Computed values

1. C7H4O6Ru (P2_1/c): r2SCAN+rVV10 Bader partial charge averaged over Ru sites 0.87 e, Bader partial charge averaged over H sites 0.22 e, Bader partial charge averaged over C sites 0.78 e, Bader partial charge averaged over O sites -1.20 e
2. Imma Zn2SnO4(010) [spinel (110)] on I-42m Cu2CdGeSe4(001): r2SCAN+rVV10 with HSE06 band edges VBO (Zn2SnO4 relative to Cu2CdGeSe4) -1.38 eV, CBO (Zn2SnO4 relative to Cu2CdGeSe4) 0.61 eV
3. film of Mg (10-10) on GdVO4 (110): r2SCAN+rVV10 d_min (film–substrate) 2.02 Å, interfacial dipole -0.99 eV
4. Sr2Ni5Ga4 (Fmmm): DFT-r2SCAN CIELAB lightness 77, redness (a*) 3, CIELAB b* 11, colour coordinate C* (CIELAB) 12
5. CaCuGa (Pnma): DFT-r2SCAN bulk modulus B_0 62 GPa
6. Ta2Nb6W (P-1): DFT-r2SCAN stiffness matrix element C11 234 GPa, stiffness matrix element C12 173 GPa, stiffness matrix element C13 167 GPa, stiffness matrix element C22 252 GPa, stiffness matrix element C23 162 GPa, stiffness matrix element C33 249 GPa
7. Ir4Co5, (110)-oriented film, ~11 Å thick ({100} of the parent cubic lattice), outermost Co replaced by Rh: DFT-r2SCAN electronic DOS in a window of about ±0.2 eV centered on the Fermi energy 1.272 states/eV per atom, spin polarization near E_F -8.27 %, max. atomic spin moment m_s 1.915 Bohr magnetons
8. GaReI6 (P-1): r2SCAN+rVV10 computed energy gap 0.8 eV
9. Cs3Hg2CdBr9 (P-3m1): r2SCAN+rVV10 ρλ along the worst axis 580 ×10⁻¹⁶ Ω m²
10. Li2AcNpF8 (I-4): DFT-r2SCAN heat of formation -3.9 eV per atom
11. Ba3Ca3SeS5 (Cm): DFT-PBEsol low-frequency dielectric constant 14
12. InBr3 (R-3), self-trapped hole: r2SCAN+rVV10 E_ST 0.57 eV, energy level above the valence band maximum 1.89 eV, lattice deformation energy 1.32 eV
13. K5Te3 (I4/m): r2SCAN+rVV10 √⟨u²⟩ per Cartesian component for K at 298 K 0.161 Å, √⟨u²⟩ per Cartesian component for Te at 298 K 0.141 Å
14. RbK3S2 (P-4m2): r2SCAN+rVV10 volume per atom 34 Å3/atom
15. Sr2MgS3 (P-3m1): r2SCAN shifted to the HSE06 gap static refractive index n(0) 2.15, high-frequency dielectric constant ε_∞ 4.63, index of refraction n for 589 nm light 2.24, long-wavelength refractive-index anisotropy 0.003, Δn(589 nm) 0.005, reciprocal dispersive power 19
16. Mn3AuN (Pm-3m): DFT-PBEsol transport e-ph coupling strength of minority-spin electrons 0.30
17. Ba3Dy2P4S16 (Pbcn): r2SCANh heat of formation -1.4 eV per atom
18. GeSi7O16 (P3_121): DFT-r2SCAN slope of E_g versus pressure 72.8 meV/GPa, computed ∂E_g/∂(ln V) -2.95 eV, incompressibility K 40.6 GPa
19. Zr5In3Ga (P63/mcm): DFT-r2SCAN DOS at the Fermi level 0.70 per eV per atom
20. GdNi2GeSi (I4mm): DFT-r2SCAN Bader partial charge averaged over Gd sites 1.60 e, Bader partial charge averaged over Ni sites -0.47 e, Bader partial charge averaged over Ge sites -0.54 e, Bader partial charge averaged over Si sites -0.12 e
21. Bi2Te3 (C2/m), Te-site I, Wyckoff 4i, x = 0.43, y = 0, z = 0.14, growth conditions giving the defect its lowest formation energy: r2SCAN+rVV10 with HSE06 band edges energy of defect formation with the Fermi level at the gap centre 0.58 eV
22. La8YMg2 (C2/m): DFT-r2SCAN bulk modulus B_0 27 GPa
23. ZnCrSF5 (P1): r2SCAN+U and HSE06 maximum longitudinal piezoelectric modulus e 0.30 C m⁻², maximum longitudinal piezoelectric strain coefficient 8.2 pC/N, largest shear component of the piezoelectric strain tensor 12.3 pC/N, hydrostatic d coefficient magnitude 10.4 pC/N, piezoelectric voltage constant g_33 maximized over crystal orientation 192 mV m/N, highest thickness coupling coefficient k_t² 2.7 %
24. Al6Ge5 (R-3c), hole transport: HSE06 + SOC Seebeck coefficient at 600 K and a carrier concentration of 1e+18 cm⁻³ 533 μV/K, Seebeck coefficient at 600 K and a carrier concentration of 1e+19 cm⁻³ 344 μV/K, Seebeck coefficient at 600 K and a carrier concentration of 1e+20 cm⁻³ 182 μV/K, Seebeck coefficient at 600 K and a carrier concentration of 1e+21 cm⁻³ 105 μV/K
25. YCrIrO6 (P-31c): r2SCAN+U electron effective mass 8.00 mₑ
26. BaCl2·H2O (Pnma), Ba-site K: DFT-HSE06 (remark: further charges may be stable) acceptor level (0/−1) above E_v 0.76 eV, acceptor level (0/−1) below E_c 5.85 eV
27. CuSi2P3 (Imm2): r2SCAN + SOC (remark: The undoped crystal's own electrons and holes change the coefficient by 10 μV/K or more up to 10²⁰ per cm³ at 300 K, up to 10²⁰ at 600 K and up to 10²⁰ at 900 K, and the second set's often at heavier doping and lower temperature too. Those values, of which some even have their sign reversed, hang on the overlap, and on giving electrons and holes the same relaxation time. r2SCAN can close a real gap. HSE06 gives these bands a gap of 0.27 eV) thermopower S (undoped, a direction, 300 K) -16 μV/K, thermopower S (undoped, a direction, 600 K) -29 μV/K, thermopower S (undoped, a direction, 900 K) -37 μV/K, Seebeck coefficient S_b of the undoped material at room temperature -63 μV/K, Seebeck coefficient S_b of the undoped material at 600 K -94 μV/K, Seebeck coefficient S_b of the undoped material at 900 K -124 μV/K
28. Y2Ni3ZnGa4 (P-4m2): DFT-r2SCAN plasma frequency 4.75 eV, square root of the mean-square Fermi velocity 5.00 ×10⁵ m/s, ρ_0 × λ 11.5 ×10⁻¹⁶ Ω m², minimum unscreened plasma frequency 3.02 eV, largest intraband plasma frequency 5.41 eV, ρ_0λ along the best axis 8.88 ×10⁻¹⁶ Ω m²
29. Sr4V2O4(Se2O5)(SeO3)4 (Fdd2): r2SCAN+rVV10 heat of formation -2.0 eV per atom
30. Sr4AuIn (C2/c): DFT-r2SCAN heat of formation -0.5 eV per atom
31. BaSrAuBi (F-43m): DFT (LDA) heat of formation -0.9 eV per atom
32. Mg2Ag3Zn4 (C2/m): DFT-r2SCAN interband contribution to ε_2 at 3 eV 7.7, interband contribution to ε_2 at 5 eV 2.0